First-principles data

r2SCAN gives hexagonal CaEuPd4Tl2 in P-6m2 an energy of formation of -0.57 eV per atom.

r2SCAN gives monoclinic IrCuCdH6 in C2 an energy of formation of -0.03 eV per atom.

rVV10 predicts that BiSbS2Br2 in P-1 has an energy of formation of -0.70 eV per atom.

PBEsol predicts that cubic La2MnAlSe6 in Fm-3m has an energy of formation of -1.05 eV per atom.

r2SCAN+rVV10 predicts that orthorhombic SrCaZnSbAs in Cmc2_1 has an energy of formation of -1.08 eV per atom.

r2SCAN+rVV10 predicts that monoclinic SnAs (tin arsenide) in C2/m has an energy of formation of -0.08 eV per atom.

r2SCAN predicts that tetragonal Cd2GeSe4 in I-4 has an energy of formation of -0.57 eV per atom.

PBEsol predicts that trigonal TiVTaS6 in P3m1 (remark: doubtful: it includes the strain energy of another functional's geometry) has an energy of formation of -1.17 eV per atom.

r2SCAN predicts that Zr4Fe4Ge7 in I4/mmm has an energy of formation of -0.51 eV per atom.

r2SCAN predicts that Lu4C3 in I-43d has an energy of formation of -0.47 eV per atom.

MACE-MPA-0 (machine-learned potential) predicts that hexagonal RbPuCO5 in P6_3/mmc has an energy of formation of -2.46 eV per atom.

r2SCAN predicts that tetragonal KAgO in I4/mmm has an energy of formation of -0.89 eV per atom.

r2SCAN predicts that hexagonal Sc5Ge3C in P6_3/mcm has an energy of formation of -0.89 eV per atom.

r2SCAN+U predicts that monoclinic AlIr5V6O24 in C2/m has an energy of formation of -1.87 eV per atom.

r2SCAN predicts that orthorhombic Pd8Sn2Bi in Immm has an energy of formation of -0.39 eV per atom.

PBEsol gives Hf3TaC4 in Cmmm an energy of formation of -0.96 eV per atom.